DFT (r2SCAN) gives Hg2 Mg1 Te5 Zn2 in Imm2, No. 44 a volume of the conventional unit cell of 645.8 Å³ and a number of atoms in the cell of 20.

DFT (PBEsol) gives ZnCd3S4 in Pm a volume of the unit cell (8 atoms) of 186.5 Å³.

DFT (r2SCAN) gives beryllium diphosphide in I4₁/amd, No. 141 a conventional cell volume of 187.9 Å³ and a number of formula units Z of 4.

DFT (r2SCAN) gives Br6 Na2 Pb1 Sr1 in R3, No. 146 a cell volume (hexagonal axes) of 1009 Å³, a number of formula units Z of 3 and a volume per atom of 33.63 Å³.

DFT (r2SCAN) gives Au1 Mo1 Pd4 in Pmmm, No. 47 a cell volume V (6 atoms) of 91.68 Å³.

PET-MAD-S 1.6 (machine-learned potential) gives Au6 Nb2 Ta1 in R3̄m, No. 166 a volume of the conventional unit cell (hexagonal axes, Z = 3) of 464.1 Å³ and a volume per atom of 17.19 Å³.

DFT (r2SCAN) gives Al9 Ba1 Co2 in P6/mmm, No. 191 a unit-cell volume of 212.3 Å³ and a number of atoms in the cell of 12.

SevenNet-l3i5 (machine-learned potential) gives Mg1 O8 Sn1 V2 in Amm2, No. 38 a unit cell volume (24 atoms) of 302.6 Å³.

RPBE predicts that Ge1 Ni2 Si1 in Pmc2₁, No. 26 has a unit-cell volume of 106.6 Å³ and a number of atoms in the cell of 8.

OFR2 predicts that Fe1 V2 W1 in Fm3̄m, No. 225 has a volume of the unit cell of 205.9 Å³ and a number of atoms in the cell of 16.

SCAN+rVV10 gives C1 N4 Zr2 in P3̄m1, No. 164 a cell volume (7 atoms) of 87.29 Å³.

DFT (r2SCAN) predicts that As49 Ir3 La4 Os12 in R3̄, No. 148 has a unit cell volume (hexagonal axes) of 3823 Å³ and a number of atoms in the cell of 204.

PET-OMat-S (machine-learned potential) predicts that Ag3 Pd1 in Pmmn, No. 59 has a unit cell volume (Z = 2) of 136.9 Å³.

DFT (PBEsol) predicts that La6 Pt1 Zn5 in Cmmm, No. 65 has a volume of the conventional unit cell (24 atoms) of 596.5 Å³.

rVV10 gives C8H7SbO2 in P21 a volume of the conventional unit cell of 418.9 Å³ and a number of formula units Z of 2.

DFT (r2SCAN) gives O4 Te1 Zn1 in P2/c, No. 13 a volume of the conventional unit cell (Z = 2) of 133.8 Å³.

MACE-MPA-0 (machine-learned potential) gives Ba1 O6 Pb1 Zr2 in P4/mmm, No. 123 a unit cell volume (10 atoms) of 151.7 Å³.

DFT (r2SCAN) gives MnRh4 in I4/m a volume of the conventional unit cell (Z = 2) of 137.3 Å³.

r2SCAN+rVV10 predicts that Ra2BiCuSe4 in Cmc21 has a volume of the unit cell (Z = 4) of 977.0 Å³.

DFT (PBEsol) predicts that germanium dioxide in Pna2₁, No. 33 has a unit cell volume of 186.8 Å³, a number of formula units Z of 4 and a volume per atom of 15.57 Å³.

HSEsol predicts that Co1 La1 Sr1 in Cmcm, No. 63 has a unit-cell volume of 381.3 Å³ and a number of formula units Z of 4.

DFT (r2SCAN) gives Sr3P4 in Fdd2 a volume of the unit cell (Z = 8) of 1463 Å³.

DFT (PBE) gives Ga2NAs in Cm a cell volume V (8 atoms) of 139.5 Å³.

DFT (PBE) gives C2 Nb1 Si1 Ta2 in I4mm, No. 107 a cell volume V (Z = 2) of 169.9 Å³.

DFT (LDA) predicts that Bi2 O5 Zr1 in Cmc2₁, No. 36 has a conventional cell volume of 504.4 Å³, a number of formula units Z of 4 and a volume per atom of 15.76 Å³.

DFT (PBEsol) predicts that CrMoO6 in P4/mmm has a unit cell volume (Z = 1) of 101.1 Å³.

DFT (r2SCAN) predicts that Na2 Se4 Ta1 Tl1 in Fmm2, No. 42 has a volume of the unit cell (Z = 4) of 896.6 Å³.

DFT (PBEsol) predicts that hexagonal chromium disilicide has a unit cell volume (Z = 3) of 104.9 Å³ and a volume per atom of 11.66 Å³.

PET-OMAD-S (machine-learned potential) predicts that N3 V1 Zr2 in P3̄m1, No. 164 has a cell volume V (Z = 1) of 63.86 Å³.

DFT (PBEsol) predicts that Au2 Cu1 Sn1 in R3m, No. 160 has a unit cell volume (hexagonal axes, 12 atoms) of 221.8 Å³.

DFT (r2SCAN) predicts that Ga1 In1 Sb2 in C2/m, No. 12 has a unit cell volume of 202.9 Å³ and a number of formula units Z of 2.

MACE-MPA-0+D3(BJ) (machine-learned potential) gives Li2 Nb1 O6 V1 in R3̄, No. 148 a conventional cell volume (hexagonal axes) of 303.3 Å³, a number of formula units Z of 3 and a volume per atom of 10.11 Å³.